Simulation summary

SnSc2S2Te2 (I-4m2) was studied in PET-MAD-S 1.6 (machine-learned potential), where its cell volume (14 atoms) equals 369.3 Å³. orthorhombic PbTeO$_4$ (Pbcn) was studied in DFT-r2SCAN, where its cell volume equals 381.8 Å³ and its number of formula units Z equals 4. Within MACE-MPA-0 (machine-learned potential), Li2InAlS2Se2 (P1) is found to have a cell volume of 187.4 Å³ and a number of formula units Z of 1. tetragonal Al$_2$CoCu intermetallic (P4/mmm) was studied in PET-OMat-S (machine-learned potential), where its cell volume equals 49.76 Å³ and its number of formula units Z equals 1. Within DFT (LDA), orthorhombic Ru$_2$PdAl$_3$ intermetallic (Cmmm) is found to have a cell volume (Z = 2) of 157.5 Å³. Within DFT-PBEsol, triclinic NaSr$_6$O$_6$F (P1) is found to have a cell volume (Z = 1) of 232.1 Å³ and a volume per atom of 16.58 Å³. Within r²SCAN+rVV10, orthorhombic Ge$_2$STe (Pmc2$_1$) is found to have a cell volume of 198.9 Å³ and a number of formula units Z of 2. Within PET-OMat-S (machine-learned potential), tetragonal HfTaC$_2$ (hafnium tantalum carbide) (P4/nmm) is found to have a cell volume (8 atoms) of 94.58 Å³. rhombohedral In$_5$PAs$_2$Sb$_2$ (R3m) was studied in PET-MAD-S 1.6 (machine-learned potential), where its cell volume (hexagonal axes) equals 910.3 Å³, its number of formula units Z equals 3 and its volume per atom equals 30.34 Å³. Within r²SCAN+U, inverse spinel MgFe$_2$O$_4$ (Imma) is found to have a cell volume (Z = 4) of 294.0 Å³ and a volume per atom of 10.50 Å³. monoclinic Te$_3$SeO$_8$ (C2) was studied in MS-B86bl, where its cell volume (Z = 2) equals 385.2 Å³ and its volume per atom equals 16.05 Å³. hexagonal BaRu intermetallic (P6$_3$/mmc) was studied in LAK, where its cell volume equals 127.7 Å³ and its number of formula units Z equals 2. Hf8CuRuRh2 (I4/mmm, no. 139) was studied in DFT-PBEsol, where its cell volume equals 434.6 Å³, its number of formula units Z equals 2 and its volume per atom equals 18.11 Å³. Within PET-MAD-S 1.6 (machine-learned potential), monoclinic Ba$_3$WO$_6$ (barium tungsten oxide) (C2/m) is found to have a cell volume of 338.7 Å³ and a number of atoms in the cell of 20. Hf3N4 (I-43d) was studied in DFT-PBEsol, where its cell volume (Z = 4) equals 425.2 Å³ and its volume per atom equals 15.19 Å³. Within DFT (LDA), cubic MgPtSi (magnesium platinum silicide) (F-43m) is found to have a cell volume of 204.2 Å³ and a number of formula units Z of 4. Within DFT-r2SCAN, tetragonal CoRuAl$_2$ intermetallic (P4/mmm) is found to have a cell volume of 49.39 Å³ and a number of formula units Z of 1. orthorhombic TlPb$_2$SbO$_4$ (Pmn2$_1$) was studied in r²SCAN+rVV10, where its cell volume equals 306.9 Å³ and its number of formula units Z equals 2. monoclinic Pd$_2$NiIr$_5$Si$_8$ (palladium nickel iridium silicide) (Cm) was studied in DFT-r2SCAN, where its cell volume (32 atoms) equals 451.2 Å³. AlB2-type TaB2 (P6/mmm) was studied in DFT-PBEsol, where its cell volume equals 27.15 Å³ and its number of atoms in the cell equals 3. Within RPBE, cubic perovskite BaMoO$_3$ is found to have a cell volume (5 atoms) of 68.59 Å³. trigonal In$_3$AlGa$_2$P$_3$Sb$_3$ (P31c) was studied in PET-MAD-S 1.6 (machine-learned potential), where its cell volume equals 655.6 Å³, its number of atoms in the cell equals 24 and its volume per atom equals 27.32 Å³. V (Fddd) was studied in DFT-r2SCAN, where its cell volume (8 atoms) equals 107.7 Å³. orthorhombic ZnGeN$_2$ was studied in DFT-r2SCAN, where its cell volume (16 atoms) equals 181.5 Å³.